First-principles data

## Ba3MgS4 in Pm-3m
PBE0@PBE results
calculated VBM–CBM gap: 2.29 eV

## Li3Pb in Fm-3m
DFT-r2SCAN results
bulk modulus B: 27 GPa

## wurtzite magnesium selenide, at 4.5 gigapascals
GW (G0W0 from PBE) results
calculated VBM–CBM gap: 4.44 eV
measured: MgSe (zincblende, F-43m) at ambient pressure: band gap = 4.0 eV

## CdTeO3 (cadmium tellurite) in Pnma
DFT-r2SCAN results
mass per unit volume: 6.68 g/cm^3
E_hull (compound itself excluded from the hull): 16 meV atom⁻¹
cohesion energy: 3.60 eV atom⁻¹
measured: CdTeO3 (cubic): density = 5.99 g/cm³